Computed values

## WN (space group P63/mmc)
DFT-PBE results
unit-cell volume (Z = 2): 40.85 Å³

## GeTi$_3$O$_8$ (space group P312, No. 149)
DFT-PBEsol results
volume of the unit cell (24 atoms): 554.6 Å³